Calculated properties

DFT-PBEsol gives tetragonal Li₂CN₂ (No. 139) (sheared by +3.6% between the [100] and [001] axes) a lowest optical phonon at the zone centre (negative if imaginary) of 284.8 cm⁻¹ and a lattice thermal conductivity across the c axis at 300 K of 16.77 W/(m K).
Stillinger-Weber (force field) predicts that zinc-blende ZnSe (+2.4% biaxial strain parallel to (001)) has a lowest optical phonon at the zone centre (negative if imaginary) of 327.9 cm⁻¹.
EAM (force field) predicts that rhombohedral W₄Ti (No. 166) has a lowest optical phonon at the zone centre (negative if imaginary) of 136.6 cm⁻¹.
PET-OMat-S (machine-learned potential) predicts that rock-salt LaSe (+1.5% biaxial strain parallel to (001)) has a lowest optical phonon at the zone centre (negative if imaginary) of 161.2 cm⁻¹.